Task: estimate the r2SCAN result for CaLaIn2 (P4/mmm).
Answer: resistivity times mean free path along worst axis 22.4 ×10⁻¹⁶ Ω m²

Task: estimate the PBEsol result for tetragonal Sc8Si (I4/mmm).
Answer: density of states within about 0.2 eV of the Fermi level 1.709 states/eV per atom, shear modulus (Hill average) 30.51 GPa, Young's modulus (Hill average) 78.91 GPa, elastic constant C11 102.4 GPa, elastic constant C12 33.81 GPa and elastic constant C13 53.56 GPa

Q: What does HSE06 give for PtSiS3 (C2/m)?
A: The theoretical band gap is 2.70 eV.

Q: What does r2SCAN give for Rb2PtSe2 (Immm) (+3.6% biaxial strain in the (100) plane)?
A: The lowest optical phonon at the zone centre (negative if imaginary) is 45.02 cm⁻¹, the mean electronic relative permittivity is 5.177 and the long-wavelength refractive index (mean over directions) is 2.275.

Task: estimate the r2SCAN+rVV10 result for the (111) surface of PbSe2 (C2/m) (ending in Se over Se and Pb).
Answer: theoretical gap at face 0.64 eV

Task: estimate the PBEsol result for orthorhombic Nb2NiRu (Pmmm) (superlattice with 3/3 periodicity).
Answer: volume 14.6 Å³/atom

Task: estimate the r2SCAN result for La3Mg2Au2Si4 (Immm).
Answer: states at Fermi level with spin-orbit coupling 0.41 per eV per atom

Q: What does PET-MAD-S 1.6+D3(BJ) (machine-learned potential) give for GaBN2 (P-4m2) (remark: without LO-TO splitting)?
A: The highest zone-center phonon frequency is 961 cm-1.

Task: estimate the r2SCAN+U+rVV10 result for RbWOBr4 (C2/m).
Answer: shear modulus 18.6 GPa, Young's modulus 45.4 GPa, Poisson ratio 0.22, density 5.23 g/cm³, hydrostatic bulk modulus 17.1 GPa and universal anisotropy index 5.8

Q: What does r2SCAN give for monoclinic AlGa6Zn5 (C2/m)?
A: The resistivity times mean free path along worst axis is 12.3 ×10⁻¹⁶ Ω m².

Task: estimate the HSE06 result for BiMoO4F (C2/m).
Answer: electronic permittivity 3.55, refractive index 1.89, birefringence 0.079, reflectance below the gap 0.094 and electronic polarisability 13.6 Å³ per formula unit

Q: What does HSE06 give for delafossite CuInO2 (R-3m) (+2.4% shear, axes [11-20] and [1-100])?
A: The theoretical band gap is 1.69 eV.

Q: What does PBEsol give for full-Heusler AlCo2Fe ((001)-plane biaxial strain: -1%)?
A: The lowest optical phonon at the zone centre (negative if imaginary) is 249.3 cm⁻¹.

Task: estimate the WC result for trigonal Ge2Sn2Sr (P-3m1).
Answer: density of states within about 0.2 eV of the Fermi level 0.260 states/eV per atom

Task: estimate the r2SCAN shifted to the HSE06 gap result for tetragonal Cs2F5OTiTl (I4mm).
Answer: refractive index at long wavelengths 1.69, electronic permittivity 2.86, refractive index at 589 nm 1.71, birefringence at long wavelengths 0.121, birefringence at 589 nm 0.134 and Abbe number 40

Task: estimate the r2SCAN+rVV10 result for tetragonal BiTaTi (P4/nmm).
Answer: plasma frequency 4.66 eV, rms Fermi velocity 4.77 ×10⁵ m/s, resistivity times mean free path 11.4 ×10⁻¹⁶ Ω m², lowest plasma frequency 1.26 eV, highest plasma frequency 5.64 eV and resistivity times mean free path along best axis 7.79 ×10⁻¹⁶ Ω m²